Calculated properties

| compound | space group | functional | result |
|---|---|---|---|
| Ga2NbTi2 | P4/mbm, tetragonal | GGA-PBEsol | conventional cell volume 159.9 Å³; number of atoms in the cell 10 |
| Sc4Pt3Ge | R-3m | r²SCAN | unit cell volume (hexagonal axes) 432.0 Å³; number of formula units Z 3 |
| Fe2CdS4 | P-3m1, trigonal | r2SCAN+rVV10 | volume of the unit cell (Z = 1) 146.2 Å³; volume per atom 20.88 Å³ |
| Ca2Zn3GaGe4 | P-4m2 | r²SCAN | volume of the unit cell 196.2 Å³; number of formula units Z 1; volume per atom 19.62 Å³ |
| GeW2O7 | P21, monoclinic | r2SCAN+U+rVV10 | unit cell volume 220.0 Å³; number of atoms in the cell 20 |
| Al5PNAsSb2 | Cm | SevenNet-0 (machine-learned potential) | unit cell volume 432.4 Å³; number of atoms in the cell 20 |
| SnNi4 | Imma, orthorhombic | r²SCAN | unit cell volume (Z = 4) 245.8 Å³ |
| Fr2C2O4·H2O | C2/c | r²SCAN | volume of the unit cell 767.8 Å³; number of formula units Z 4 |
| rock-salt GaN | Fm-3m | WC | unit cell volume 76.60 Å³; number of formula units Z 4 |
| ordered In0.4Ga0.6N | Cm, monoclinic | PET-OMat-S (machine-learned potential) | cell volume 267.4 Å³; number of atoms in the cell 20; volume per atom 13.37 Å³ |
| HfOSe | R-3m | r2SCAN+rVV10 | volume of the conventional unit cell (hexagonal axes, Z = 6) 318.1 Å³; volume per atom 17.67 Å³ |
| GeHf2C3 | P3m1, trigonal | LDA | volume of the unit cell (12 atoms) 169.9 Å³ |